{"compound": "InGeTe₃", "space_group": "P-31m, No. 162", "method": "ensemble Monte Carlo (on r²SCAN's valleys corrected by HSE06)", "drop in electron drift velocity from its peak to its value at twice the peak field [%]": 17, "peak drift velocity v_p of electrons [10⁷ cm/s]": 0.444, "field required for 90% of maximum electron velocity [kV/cm]": 34, "electron mobility parallel to the electric field (Monte Carlo) [cm2/V·s]": 150, "average electron energy at 100 kV/cm [eV]": 0.377, "electron v_avg from x = 0 to 50 nm under an applied field of 100 kV/cm [10⁷ cm/s]": 0.72}